First-principles data

## orthorhombic Sr5Ge2Bi2 [Cmce, #64]
r²SCAN+rVV10 results
Ge–Ge nearest-neighbor distance: 2.47 Å
nearest-neighbour Sr–Bi distance: 3.34 Å

## monoclinic CuPdF4 [P21/c, #14]
r2SCAN results
μ_0M: 0.15 T

## tetragonal RaAuTeF [P4/nmm, #129]
EV93 results
direction-averaged hole mass m_h (harmonic mean): 0.454 m_0

## CaCo4(TeO3)4Cl2 [C2/c]
r²SCAN+U+rVV10 results
ΔE_hull: 2 meV per atom
crystal density: 4.88 g/cm³
formation energy with SOC: -1.432 eV per atom

## MnFeAl2 [P4/mmm], +2% biaxial strain in the (100) plane, other dimensions held
PBEsol results
remark: without LO-TO splitting
highest Γ-point phonon frequency: 331 1/cm

## Na2GeS3 [P21/c]
r2SCAN results
specific heat at constant volume at 298 K: 0.636 J g⁻¹ K⁻¹

## monoclinic RbKCuCl4 [P21/m, #11]
r²SCAN+rVV10 results
energy separation to the next valence band of the same spin: 0.03 eV

## orthorhombic KHSi2O5 [Pnma, #62]
r2SCAN results
effective mass of electrons: 0.51 m_0

## rhombohedral Zr3SeS5 [R3, #146], +1% biaxial (0001) strain at constant perpendicular cell length
DD-RSH-CAM results
theoretical band-gap energy: 1.98 eV

## tetragonal La10Sn4N3 [I4/mmm, #139]
r2SCAN results
average QTAIM atomic volume of La: 24.7 Å^3
average QTAIM atomic volume of Sn: 46.7 Å^3
average QTAIM atomic volume of N: 14.9 Å^3

## orthorhombic Gd2Pt3InGa4 [Cmc21, #36]
r2SCAN results
theoretical band gap with SOC: 0.00 eV

## monoclinic BiRuO4 [C2/c, #15]
r2SCAN results
magnitude of m_s(Ru) with SOC: 1.33 μ_B